Simulation summary

At the r²SCAN level, wurtzite SnC in P63mc shows a volume of the conventional unit cell of 64.20 Å³ and a number of atoms in the cell of 4.
According to PET-OMat-S (machine-learned potential), Ir3Sn in P4/mmm has a unit cell volume of 63.44 Å³ and a number of atoms in the cell of 4.
According to r²SCAN, the barium cobalt niobium nitride BaCo₂NbN₃ in Pmc2₁, #26 has a unit cell volume (Z = 4) of 388.1 Å³ and a volume per atom of 13.86 Å³.
At the optB88-vdW level, Sr5Se4Te in Immm shows a unit cell volume of 640.1 Å³, a number of atoms in the cell of 20 and a volume per atom of 32.00 Å³.